Simulation summary

We ran PBEsol+DMFT on CGaSc<sub>2</sub>Ti in P4/mmm and found that its Sommerfeld coefficient is 6.540 mJ/(mol K²).

When Au<sub>5</sub>Cu<sub>5</sub>La<sub>2</sub> in Pmmm is calculated with DFT (r2SCAN), the ΔE<sub>hull</sub> is 78 meV atom⁻¹, the cohesive energy E<sub>c</sub> is 4.10 eV/atom, the DOS at the Fermi level is 0.48 per eV per atom, the bare linear specific-heat coefficient γ<sub>b</sub> is 13.6 mJ/(mol K²), the theoretical density is 11.88 g/cm3 and the E<sub>form</sub> (SOC) is -0.418 eV/atom.

When GaNi<sub>2</sub>Pd in P4/mmm (-0.8% biaxial strain in the (110) plane) is calculated with PBEsol+DMFT, the Sommerfeld coefficient is 24.840 mJ/(mol K²).

We ran PBEsol+DMFT on Ir<sub>3</sub>Ni<sub>2</sub>Pt in P3m1 and found that its Sommerfeld coefficient is 41.268 mJ/(mol K²).

When Gd<sub>2</sub>O<sub>4</sub>Sr in Pnma is calculated with r²SCAN, quasi-harmonic to first order, at constant pressure, with the electrons' part, if any, the r2SCAN isobaric heat capacity at room temperature is 152.6 J/(mol K).

When IrMgRh<sub>6</sub> in Fm-3m is calculated with DFT (r2SCAN), the ΔE<sub>hull</sub> is 0.0 meV atom⁻¹, the cohesive energy E<sub>c</sub> is 5.36 eV/atom, the DOS at the Fermi level is 0.94 per eV per atom, the bare linear specific-heat coefficient γ<sub>b</sub> is 17.68 mJ/(mol K²), the theoretical density is 12.46 g/cm3 and the E<sub>form</sub> (SOC) is -0.184 eV/atom.

We ran PBEsol+DMFT on NSc<sub>2</sub>TiZn in P4/mmm (-1.5% uniaxial strain along [001]) and found that its Sommerfeld coefficient is 6.495 mJ/(mol K²).

When MoW<sub>2</sub> in Cmcm is calculated with PBEsol+DMFT, the Sommerfeld coefficient is 3.648 mJ/(mol K²).

When PdTiTe4 in P2/m is calculated with r²SCAN+rVV10, the ΔE<sub>hull</sub> is 82 meV atom⁻¹, the cohesive energy E<sub>c</sub> is 3.74 eV/atom, the DOS at the Fermi level is 0.54 per eV per atom, the bare linear specific-heat coefficient γ<sub>b</sub> is 7.62 mJ/(mol K²), the theoretical density is 6.89 g/cm3 and the E<sub>form</sub> (SOC) is -0.510 eV/atom.

We ran r²SCAN, harmonic on Cd<sub>2</sub>GaPd in P6<sub>3</sub>/mmc and found that its r2SCAN vibrational entropy at 298 K is 169.6 J/(mol K), its max. phonon frequency at q = 0 (r2SCAN, without NAC) is 193 cm-1, its max. imag. phonon freq. (r2SCAN, listed as negative, 0 if none) is 0 cm-1, its r2SCAN wavenumber of the lowest Γ-point optical phonon (negative when imaginary) is 61 cm-1, its ⟨ω<sub>ph</sub>⟩ (r2SCAN) is 115 cm-1 and its phonon zero-point energy computed with the r2SCAN functional is 21.3 meV atom⁻¹.

Experimentally, unstrained NNb (phase not stated) has a Sommerfeld coefficient of 2.6 mJ/(mol K²) (low-temperature specific heat). When anti-NiAs-type NNb (+1% biaxial strain in the (11-20) plane, other dimensions held) is calculated with PBEsol+DMFT, the Sommerfeld coefficient is 1.076 mJ/(mol K²).

When CuGaRhO4 in P4122 is calculated with DFT (r2SCAN), the heat capacity at 50 K and constant volume is 18.9 J/(mol K), the heat capacity at 100 K and constant volume is 50.4 J/(mol K), the heat capacity at 200 K and constant volume is 102.9 J/(mol K), the heat capacity at 298 K and constant volume is 133.0 J/(mol K), the heat capacity at 600 K and constant volume is 162.4 J/(mol K) and the heat capacity at 1000 K and constant volume is 170.1 J/(mol K).

We ran DFT (r2SCAN) on Cr<sub>6</sub>MgP<sub>4</sub> in P-6m2 and found that its ΔE<sub>hull</sub> is 14 meV atom⁻¹, its cohesive energy E<sub>c</sub> is 3.76 eV/atom, its DOS at the Fermi level is 0.49 per eV per atom, its bare linear specific-heat coefficient γ<sub>b</sub> is 12.8 mJ/(mol K²) and its theoretical density is 5.01 g/cm3.

We ran r²SCAN+rVV10 on Si<sub>92</sub>H<sub>8</sub> glass (2.207 g/cc) (remark: a learned potential made the glass) and found that its vibrational entropy at 300 K is 2.37 k_B per atom and its vibrational zero-point energy is 69.4 meV atom⁻¹.

We ran DFT (r2SCAN) on Ir<sub>6</sub>MnRe in P4/mmm and found that its ΔE<sub>hull</sub> is 0.0 meV atom⁻¹, its cohesive energy E<sub>c</sub> is 6.93 eV/atom, its DOS at the Fermi level is 0.61 per eV per atom, its bare linear specific-heat coefficient γ<sub>b</sub> is 11.44 mJ/(mol K²), its theoretical density is 20.45 g/cm3 and its E<sub>form</sub> (SOC) is -0.235 eV/atom.

When Mg2OS in Pmmn is calculated with DFT (r2SCAN), the vibrational entropy at 50 K is 2.4 J/(mol K), the vibrational entropy at 100 K is 15.2 J/(mol K), the vibrational entropy at 200 K is 50.0 J/(mol K), the vibrational entropy at 298 K is 79.6 J/(mol K), the vibrational entropy at 600 K is 142.0 J/(mol K) and the vibrational entropy at 1000 K is 191.2 J/(mol K).

When Ti16C5N3 in Cm is calculated with DFT (r2SCAN), the ΔE<sub>hull</sub> is 34 meV atom⁻¹, the cohesive energy E<sub>c</sub> is 6.29 eV/atom, the DOS at the Fermi level is 0.63 per eV per atom, the bare linear specific-heat coefficient γ<sub>b</sub> is 35.8 mJ/(mol K²) and the theoretical density is 4.67 g/cm3.

We ran r²SCAN+rVV10 on AsLa<sub>6</sub>P<sub>2</sub>Se<sub>3</sub> in C2/m and found that its ΔE<sub>hull</sub> is 0.0 meV atom⁻¹, its cohesive energy E<sub>c</sub> is 5.76 eV/atom, its DOS at the Fermi level is 0.39 per eV per atom, its bare linear specific-heat coefficient γ<sub>b</sub> is 11.2 mJ/(mol K²) and its theoretical density is 5.93 g/cm3.

We ran r²SCAN+rVV10 on Ge<sub>19</sub>Si<sub>28</sub>Se<sub>40</sub>S<sub>13</sub> glass (at.%) (remark: a learned potential made the glass) and found that its vibrational entropy at 300 K is 3.93 k_B per atom and its vibrational zero-point energy is 40.5 meV atom⁻¹.

In the lab, MgSe (rock salt, Fm-3m) shows a heat capacity of 47.98 J/(mol K) (298 K). We ran r²SCAN+rVV10 on zincblende MgSe and found that its heat capacity at 50 K and constant volume is 14.0 J/(mol K), its heat capacity at 100 K and constant volume is 28.0 J/(mol K), its heat capacity at 200 K and constant volume is 41.4 J/(mol K), its heat capacity at 298 K and constant volume is 45.8 J/(mol K), its heat capacity at 600 K and constant volume is 48.8 J/(mol K) and its heat capacity at 1000 K and constant volume is 49.4 J/(mol K).

When PS<sub>2</sub>ScSe<sub>2</sub> in P-1 is calculated with r²SCAN+rVV10, the heat capacity at 50 K and constant volume is 37.2 J/(mol K), the heat capacity at 100 K and constant volume is 77.4 J/(mol K), the heat capacity at 200 K and constant volume is 116.4 J/(mol K), the heat capacity at 298 K and constant volume is 132.0 J/(mol K), the heat capacity at 600 K and constant volume is 144.6 J/(mol K) and the heat capacity at 1000 K and constant volume is 147.6 J/(mol K).

When AuNb<sub>2</sub>Ta<sub>3</sub> in P4/mmm is calculated with DFT (r2SCAN), the ΔE<sub>hull</sub> is 63 meV atom⁻¹, the cohesive energy E<sub>c</sub> is 6.73 eV/atom, the DOS at the Fermi level is 0.83 per eV per atom, the bare linear specific-heat coefficient γ<sub>b</sub> is 11.70 mJ/(mol K²), the theoretical density is 14.34 g/cm3 and the E<sub>form</sub> (SOC) is -0.049 eV/atom.

We ran DFT (r2SCAN) on As<sub>2</sub>Fe<sub>2</sub>Y in I4/mmm and found that its ΔE<sub>hull</sub> is 154 meV atom⁻¹, its cohesive energy E<sub>c</sub> is 4.46 eV/atom, its DOS at the Fermi level is 0.30 per eV per atom, its bare linear specific-heat coefficient γ<sub>b</sub> is 3.55 mJ/(mol K²) and its theoretical density is 6.63 g/cm3.

When GaHfRh<sub>4</sub>Zn<sub>2</sub> in P4/mmm is calculated with PBEsol+DMFT, the Sommerfeld coefficient is 3.296 mJ/(mol K²).

When Pb2MgSe3 in P-3m1 is calculated with DFT (PBEsol), the lowest optical-branch frequency at the BZ center (negative for an imaginary mode) is 50.77 cm-1, the mean linear expansion coefficient α at room temperature is 17.85 ×10⁻⁶ K⁻¹, the CTE perpendicular to c at room temperature is 15.91 ×10⁻⁶ K⁻¹, the linear thermal expansivity along c at room temperature is 21.74 ×10⁻⁶ K⁻¹, the Grüneisen coefficient at a temperature of 300 K is 1.949 and the C<sub>P</sub>(T = 300 K) is 150.48 J/(mol K).

We ran r²SCAN, harmonic on LiPd2Ga in I4/mmm and found that its ω<sub>upper</sub>/ω<sub>lower</sub> of the lowest phonon gap (r2SCAN, 1 if none) is 1.87, its phonon zero-point energy computed with the r2SCAN functional is 37.5 meV atom⁻¹ and its r2SCAN vibrational entropy at 298 K is 124.4 J/(mol K).

When NS<sub>2</sub>Sc<sub>3</sub> in Immm is calculated with DFT (r2SCAN), the ΔE<sub>hull</sub> is 105 meV atom⁻¹, the cohesive energy E<sub>c</sub> is 5.83 eV/atom, the DOS at the Fermi level is 0.40 per eV per atom, the bare linear specific-heat coefficient γ<sub>b</sub> is 5.70 mJ/(mol K²) and the theoretical density is 3.79 g/cm3.

Measurements on AlCZr2 (P63/mmc) find a density of 5.3 g/cm³ (theoretical density from lattice parameters). When 211 MAX phase AlCZr<sub>2</sub> is calculated with DFT (r2SCAN), the ΔE<sub>hull</sub> is 47 meV atom⁻¹, the cohesive energy E<sub>c</sub> is 6.39 eV/atom, the DOS at the Fermi level is 0.29 per eV per atom, the bare linear specific-heat coefficient γ<sub>b</sub> is 2.76 mJ/(mol K²) and the theoretical density is 5.29 g/cm3.

We ran DFT (r2SCAN) on As<sub>2</sub>Cd in Pna2<sub>1</sub> and found that its lowest optical-branch frequency at the BZ center (negative for an imaginary mode) is 41.22 cm-1, its mean linear expansion coefficient α at room temperature is 6.984 ×10⁻⁶ K⁻¹, its Grüneisen coefficient at a temperature of 300 K is 0.739, its C<sub>P</sub>(T = 300 K) is 71.40 J/(mol K) and its entropy at 298.15 K is 115.92 J/(mol K).

We ran DFT (r2SCAN) on AlPb<sub>2</sub>Ti<sub>5</sub> in I4/mcm and found that its ΔE<sub>hull</sub> is 0.0 meV atom⁻¹, its cohesive energy E<sub>c</sub> is 4.32 eV/atom, its DOS at the Fermi level is 0.80 per eV per atom, its bare linear specific-heat coefficient γ<sub>b</sub> is 14.96 mJ/(mol K²), its theoretical density is 7.57 g/cm3 and its E<sub>form</sub> (SOC) is -0.253 eV/atom.

We ran DFT (r2SCAN) on Ir<sub>7</sub>Mn in Fm-3m and found that its ΔE<sub>hull</sub> is 0.0 meV atom⁻¹, its cohesive energy E<sub>c</sub> is 6.78 eV/atom, its DOS at the Fermi level is 0.73 per eV per atom, its bare linear specific-heat coefficient γ<sub>b</sub> is 13.76 mJ/(mol K²), its theoretical density is 20.61 g/cm3 and its E<sub>form</sub> (SOC) is -0.152 eV/atom.

When Cr3O5 in C2/c is calculated with r²SCAN+U, the ΔE<sub>hull</sub> is 11 meV atom⁻¹, the DOS at the Fermi level is 0.14 per eV per atom, the bare linear specific-heat coefficient γ<sub>b</sub> is 2.64 mJ/(mol K²) and the theoretical density is 4.96 g/cm3.